Simulation summary

orthorhombic Al4P3As (space group Pmm2), neutral arsenic antisite on the phosphorus site (site 1 of 2), 32-atom simulation cell | rVV10 | calculated widest gap near the Fermi level 1.399 eV | calculated gap between filled and empty levels 1.399 eV
triclinic SrP15 (space group P-1) | r2SCAN+rVV10 | states at the Fermi level per eV per atom of its element (Sr 4d) 0.33 | states at the Fermi level per eV per atom of its element (P 3p) 0.22